r2SCAN predicts that 3C-Ag has a volume of the unit cell of 69.23 Å³, a number of atoms in the cell of 4 and a volume per atom of 17.31 Å³. PBEsol gives FeNiZn2 (P4/mmm) a volume of the conventional unit cell of 47.06 Å³ and a number of atoms in the cell of 4. PET-MAD-S 1.6 (machine-learned potential) gives La4SbTe3 (Cmmm) a unit cell volume (16 atoms) of 546.5 Å³. PBEsol gives SrPbHf2O6 (P4/nbm) a volume of the conventional unit cell of 270.9 Å³ and a number of formula units Z of 2. PET-MAD-S 1.6 (machine-learned potential) gives Cs2AuSbI6 (P4/mmm) a unit cell volume of 432.5 Å³ and a number of atoms in the cell of 10. PBEsol predicts that LuIrCoIn (F-43m) has a unit cell volume of 262.4 Å³ and a number of atoms in the cell of 16. WC gives LiMgP (P63mc) a unit-cell volume (Z = 2) of 107.2 Å³. PET-OMAD-S (machine-learned potential) gives ordered AgI0.75Cl0.25 (Pm-3m) a volume of the unit cell of 203.2 Å³ and a number of atoms in the cell of 8. r2SCAN gives NiLi3 (P4/mmm) a unit cell volume of 58.34 Å³ and a number of atoms in the cell of 4. r2SCAN gives La6InGa2 (Immm) a conventional cell volume of 1179 Å³ and a number of formula units Z of 4. rev-vdW-DF2 predicts that CdSn3O4 (P4mm) has a cell volume V (8 atoms) of 144.3 Å³. PBEsol predicts that Sc2O3 (C2/m) has a unit cell volume of 237.1 Å³ and a number of atoms in the cell of 20. r2SCAN predicts that CsRbCa2AsSb (P4mm) has a cell volume V of 235.9 Å³, a number of formula units Z of 1 and a volume per atom of 39.32 Å³. PBE predicts that Y3GaO6 (R3) has a volume of the conventional unit cell (hexagonal axes) of 402.6 Å³ and a number of formula units Z of 3. MACE-MPA-0 (machine-learned potential) gives GaAlSb2 (Pmc21) a volume of the conventional unit cell of 238.4 Å³ and a number of formula units Z of 2. r2SCAN gives Hf3B4 (Immm) a volume of the conventional unit cell of 162.4 Å³ and a number of atoms in the cell of 14. vdW-DF-C09 gives Ba2HfGeO6 (P4/mmm) a unit-cell volume (Z = 1) of 132.4 Å³. PBEsol predicts that Bi2S3 (Pccn) has a unit cell volume (Z = 4) of 544.1 Å³ and a volume per atom of 27.21 Å³. PET-MAD-S 1.6 (machine-learned potential) gives TaV2Mo3 (Cmmm) a unit cell volume (Z = 2) of 184.1 Å³. r2SCAN gives CsK2Cu3As2 (R-3m) a conventional cell volume (hexagonal axes, 24 atoms) of 624.0 Å³. r²SCAN+rVV10 predicts that Sc2MgGeP4 (P21) has a unit cell volume (16 atoms) of 329.6 Å³. r2SCAN predicts that TlSr2Cu2AmO7 (Pmm2) has a cell volume of 176.9 Å³ and a number of formula units Z of 1. r²SCAN+rVV10 gives Ag16Hg8Sn7WSe8S24 (Cm) a cell volume of 3188 Å³, a number of atoms in the cell of 128 and a volume per atom of 24.91 Å³. HSE06+D3 gives N2Se2SCl (Pbca) a volume of the unit cell of 979.2 Å³ and a number of formula units Z of 8.